Computed values

According to r²SCAN+U, TaMoO4 (P2/c, No. 13) has a bulk modulus of 213 GPa.
At the r²SCAN level, TiMoRh6 (P4/mmm, No. 123) shows a states at the Fermi level per eV per atom of its element (Ti 3d) of 0.29, a states at the Fermi level per eV per atom of its element (Mo 4d) of 0.35 and a states at the Fermi level per eV per atom of its element (Rh 4d) of 0.48.
At the r²SCAN+U level, CaV2O4 (Fddd, No. 70) shows a bulk modulus of 114 GPa.
At the r²SCAN level, the KCr5S8(91-1) surface (C2/m, No. 12) (terminated by CrS3 (out of KCr5S8) over KCr4S5 (out of KCr5S8) and KCr5S8, from the bulk band edges) shows a surface ionization energy of 5.30 eV.
According to r²SCAN with HSE06's shift, amorphous 44.4Ga2O3-49.6SnO2-6In2O3 (mol%) (remark: a learned potential made the glass) has a refractive index at 633 nm of 2.003.
At the r²SCAN level, K3Na3Ni4O8 (P1) shows a shear modulus of 22 GPa and a Young's modulus of 55 GPa.
According to r²SCAN+rVV10, Rb4H2S (I41/amd) has a hole mass (in the ab plane) of 20 m_e and a hole mass (along c) of 16 m_e.
According to GGA-PBEsol, LaCmBr6 (P-6) has a magnetic moment of 0.88 μB per atom.
At the r²SCAN+U shifted to the HSE06 gap level, LiCoP3O9 (P212121, No. 19) shows an onset of direct absorption at 1 per μm of 6.16 eV, a calculated onset above band gap of 1.25 eV, an onset of direct absorption at 10 per μm of 7.75 eV, a direct absorption at 589 nm of 0.00 per μm and an efficiency of an ideal solar cell 0.5 μm thick by direct absorption of 0.0 %.
According to rev-vdW-DF2, TiPt2S3Se3 (R3, No. 146) has a hole mass (harmonic mean over directions) of 0.952 m_e.
At the HSE level, CuHg2AlTe4 (Pmn21, No. 31) shows a volume of 31.2 Å³ per atom.
According to r²SCAN+rVV10 with HSE06 band edges, InGaAs2(001) [zincblende (100)] on NdSe2(100) (remark: 4f levels left out) has a valence offset (film less substrate) of 0.57 eV and a conduction offset (film less substrate) of 0.69 eV.
According to r²SCAN+U, MnRhTaO6 (P42nm, No. 102) has a magnetic moment of 0.00 μB per atom.
At the r²SCAN level, Mn4Al11 (P-1, No. 2) shows a bulk modulus of 92 GPa.
At the HSE level, substitutional La on the Hf site paired with a H interstitial defect (La(Hf)–H(i)) in polar orthorhombic HfO2 (Pca21, No. 29) shows a net spin moment (charge 0) of 0 μB.
At the r²SCAN level, Ba2MgPt4Ga3 (P-4m2) shows a field gradient Vzz (Ba) of -2.26 ×10²¹ V/m², a field gradient's asymmetry (Ba) of 0.25, a quadrupole coupling size (Ba) of 12.9 MHz, a highest NQR line (Ba) of 6.52 MHz, a field gradient Vzz (Mg) of 0.85 ×10²¹ V/m² and a field gradient's asymmetry (Mg) of 0.00.